We ran r2SCAN on tetragonal ordered VW0.5Mo0.5 (No. 123) and found that its n(V 3d) per atom summed over filled states is 3.9, its mean energy of the filled vanadium 3d states measured from the Fermi level is -1.59 eV, its n(W 5d) per atom summed over filled states is 5.0, its mean energy of the filled tungsten 5d states measured from the Fermi level is -2.20 eV, its n(Mo 4d) per atom summed over filled states is 5.4 and its mean energy of the filled molybdenum 4d states measured from the Fermi level is -2.09 eV. We ran r2SCAN on orthorhombic CrCa3N4 (No. 62) and found that its n(Cr 3d) per atom summed over filled states is 4.2, its Cr 3d-band center vs. VBM (occupied states) is -3.47 eV, its n(N 2p) per atom summed over filled states is 4.4 and its N 2p-band center vs. VBM (occupied states) is -2.17 eV. We ran r2SCAN on TiMnRu2 (P4/mmm) and found that its n(Ti 3d) per atom summed over filled states is 2.8, its mean energy of the filled titanium 3d states measured from the Fermi level is -2.62 eV, its n(Mn 3d) per atom summed over filled states is 5.5, its mean energy of the filled manganese 3d states measured from the Fermi level is -2.85 eV, its n(Ru 4d) per atom summed over filled states is 7.4 and its mean energy of the filled ruthenium 4d states measured from the Fermi level is -2.70 eV. We ran r2SCAN on triclinic Cu3P4O14 (No. 2) and found that its n(Cu 3d) per atom summed over filled states is 9.1, its Cu 3d-band center vs. VBM (occupied states) is -2.48 eV, its n(P 3p) per atom summed over filled states is 1.1, its P 3p-band center vs. VBM (occupied states) is -5.81 eV, its n(O 2p) per atom summed over filled states is 5.0 and its O 2p-band center vs. VBM (occupied states) is -3.48 eV. We ran r2SCAN on Zr2AsP (P63/mmc) and found that its n(Zr 4d) per atom summed over filled states is 3.1, its mean energy of the filled zirconium 4d states measured from the Fermi level is -3.07 eV, its n(As 4s) per atom summed over filled states is 1.5, its mean energy of the filled arsenic 4s states measured from the Fermi level is -11.26 eV, its n(As 4p) per atom summed over filled states is 3.8 and its mean energy of the filled arsenic 4p states measured from the Fermi level is -3.26 eV. When rhombohedral C (No. 166) is calculated with r2SCAN+rVV10, the n(C 2p) per atom summed over filled states is 2.9 and the mean energy of the filled carbon 2p states measured from the Fermi level is -7.13 eV. We ran r2SCAN+rVV10 on orthorhombic ThMnTe3 (No. 63) and found that its n(Mn 3d) per atom summed over filled states is 5.4, its Mn 3d-band center vs. VBM (occupied states) is -3.69 eV, its n(Th 6d) per atom summed over filled states is 2.5, its n(Th 5f) per atom summed over filled states is 0.6, its Th 5f-band center vs. VBM (occupied states) is -2.00 eV and its n(Te 5s) per atom summed over filled states is 1.7. When orthorhombic Cu2PtSc (No. 59) is calculated with r2SCAN, the n(Sc 3d) per atom summed over filled states is 2.0, the mean energy of the filled scandium 3d states measured from the Fermi level is -2.87 eV, the n(Pt 5d) per atom summed over filled states is 9.1, the mean energy of the filled platinum 5d states measured from the Fermi level is -3.74 eV, the n(Cu 3d) per atom summed over filled states is 9.7 and the mean energy of the filled copper 3d states measured from the Fermi level is -3.03 eV. We ran r2SCAN+rVV10 on monoclinic CdXeF10B2 (No. 14) and found that its n(F 2p) per atom summed over filled states is 5.6 and its F 2p-band center vs. VBM (occupied states) is -3.09 eV. We ran r2SCAN+rVV10 on rhombohedral Na2KAsBr6 (No. 146) and found that its n(K 3p) per atom summed over filled states is 6.0, its K 3p-band center vs. VBM (occupied states) is -12.07 eV, its n(As 4s) per atom summed over filled states is 2.0, its As 4s-band center vs. VBM (occupied states) is -9.14 eV, its n(As 4p) per atom summed over filled states is 2.4 and its n(Br 4p) per atom summed over filled states is 5.5. When Sr2CuZrS5 (Cmc21) is calculated with r2SCAN, the n(Cu 3d) per atom summed over filled states is 9.5, the mean energy of the filled copper 3d states measured from the Fermi level is -2.41 eV, the n(Zr 4d) per atom summed over filled states is 2.6, the n(S 3p) per atom summed over filled states is 5.0 and the mean energy of the filled sulfur 3p states measured from the Fermi level is -2.47 eV. When orthorhombic Ni2Ca2Si (No. 43) is calculated with r2SCAN, the n(Ni 3d) per atom summed over filled states is 9.1, the mean energy of the filled nickel 3d states measured from the Fermi level is -1.94 eV, the n(Si 3p) per atom summed over filled states is 3.7 and the mean energy of the filled silicon 3p states measured from the Fermi level is -3.24 eV. We ran r2SCAN on orthorhombic OsIn2Ba3O9 (No. 71) and found that its n(Os 5d) per atom summed over filled states is 5.1, its mean energy of the filled osmium 5d states measured from the Fermi level is -5.29 eV, its n(O 2p) per atom summed over filled states is 5.1 and its mean energy of the filled oxygen 2p states measured from the Fermi level is -3.04 eV. We ran r2SCAN+rVV10 on C19H11N3 (P-1) and found that its n(C 2p) per atom summed over filled states is 2.7, its C 2p-band center vs. VBM (occupied states) is -5.33 eV, its n(H 1s) per atom summed over filled states is 0.7, its H 1s-band center vs. VBM (occupied states) is -6.19 eV, its n(N 2p) per atom summed over filled states is 3.5 and its N 2p-band center vs. VBM (occupied states) is -4.15 eV. We ran r2SCAN on triclinic Zn3TiMg (No. 2) and found that its n(Ti 3d) per atom summed over filled states is 3.3, its mean energy of the filled titanium 3d states measured from the Fermi level is -1.52 eV, its n(Zn 3d) per atom summed over filled states is 10 and its mean energy of the filled zinc 3d states measured from the Fermi level is -7.74 eV. We ran r2SCAN on cubic SnMnNb6 (No. 200) and found that its n(Sn 5p) per atom summed over filled states is 2.8 and its mean energy of the filled tin 5p states measured from the Fermi level is -3.47 eV. When K3NaZn2Sn2 (Pm) is calculated with r2SCAN, the n(K 3p) per atom summed over filled states is 6.0, the K 3p-band center vs. VBM (occupied states) is -15.22 eV, the n(Zn 3d) per atom summed over filled states is 10, the Zn 3d-band center vs. VBM (occupied states) is -7.27 eV, the n(Sn 5s) per atom summed over filled states is 1.7 and the Sn 5s-band center vs. VBM (occupied states) is -6.64 eV. We ran r2SCAN on La2MgNi2 (P4/mbm) and found that its n(La 5d) per atom summed over filled states is 2.6, its mean energy of the filled lanthanum 5d states measured from the Fermi level is -1.93 eV, its n(La 4f) per atom summed over filled states is 0.2, its mean energy of the filled lanthanum 4f states measured from the Fermi level is -1.38 eV, its n(Ni 3d) per atom summed over filled states is 8.9 and its mean energy of the filled nickel 3d states measured from the Fermi level is -1.67 eV. We ran r2SCAN+rVV10 on triclinic C16H15N3O6 (No. 1) and found that its n(N 2p) per atom summed over filled states is 2.9 and its N 2p-band center vs. VBM (occupied states) is -6.23 eV. We ran r2SCAN on orthorhombic CdAg2SiSe2S2 (No. 42) and found that its n(Ag 4d) per atom summed over filled states is 9.9, its Ag 4d-band center vs. VBM (occupied states) is -3.32 eV, its n(Cd 4d) per atom summed over filled states is 10, its Cd 4d-band center vs. VBM (occupied states) is -8.69 eV, its n(Si 3p) per atom summed over filled states is 2.2 and its n(Se 4p) per atom summed over filled states is 4.8. When tetragonal Ac3O4I (No. 123) is calculated with r2SCAN, the n(Ac 6d) per atom summed over filled states is 1.2, the Ac 6d-band center vs. VBM (occupied states) is -1.65 eV, the n(Ac 5f) per atom summed over filled states is 0.4, the Ac 5f-band center vs. VBM (occupied states) is -1.07 eV, the n(O 2p) per atom summed over filled states is 4.7 and the O 2p-band center vs. VBM (occupied states) is -1.05 eV. When triclinic C11H13N3O9Zn (No. 2) is calculated with r2SCAN+rVV10, the n(C 2p) per atom summed over filled states is 2.5, the C 2p-band center vs. VBM (occupied states) is -4.72 eV, the n(O 2p) per atom summed over filled states is 4.8 and the O 2p-band center vs. VBM (occupied states) is -3.22 eV. When orthorhombic AgScY2 (No. 44) is calculated with r2SCAN, the n(Y 4d) per atom summed over filled states is 2.2, the mean energy of the filled yttrium 4d states measured from the Fermi level is -1.12 eV, the n(Sc 3d) per atom summed over filled states is 1.8, the mean energy of the filled scandium 3d states measured from the Fermi level is -0.86 eV and the n(Ag 4d) per atom summed over filled states is 9.7. We ran r2SCAN+rVV10 on monoclinic SnRhTe4 (No. 12) and found that its n(Rh 4d) per atom summed over filled states is 8.3, its mean energy of the filled rhodium 4d states measured from the Fermi level is -2.65 eV, its n(Sn 5s) per atom summed over filled states is 1.5, its mean energy of the filled tin 5s states measured from the Fermi level is -7.38 eV, its n(Sn 5p) per atom summed over filled states is 2.3 and its n(Te 5s) per atom summed over filled states is 1.8.